compound, space group, case, functional, remark, barrier to splitting gaseous H2 in r2SCAN [eV], barrier to splitting adsorbed H2 in r2SCAN [eV], transition-state energy for splitting H2 in r2SCAN [eV], energy of H2's fragments side by side in r2SCAN [eV]
tetragonal magnesium zinc telluride Mg3ZnTe4, "I-42m, no. 121", (102) face, r²SCAN, "on (102), next to Te and Zn", 1.359, 1.46, 1.36, 1.29